First-principles data

crystal	symmetry	functional	result
B1 indium nitride	-	DFT-LDA	cell volume 97.37 Å³; number of formula units Z 4
NiPS	P21/c	MACE-MPA-0 (machine-learned potential)	unit cell volume (12 atoms) 176.9 Å³